{"formula": "YMg3Cu8", "sg": "R3m", "xc": "r²SCAN", "electron occupation of the 4d subshell per yttrium atom": 2.7, "Y 4d-band center vs. E_F (occupied states) [eV]": -2.54, "electron occupation of the 3d subshell per copper atom": 9.8, "Cu 3d-band center vs. E_F (occupied states) [eV]": -3.19}